When Hf on Zr's site next to Nb on Zr's site in monoclinic ZrO2 in P21/c is calculated with DFT-HSE06, the defect magnetic moment μ in the q = +1 state is 0 Bohr magnetons, the defect magnetic moment μ in the q = 0 state is 1 Bohr magnetons and the defect magnetic moment μ in the q = -1 state is 2 Bohr magnetons.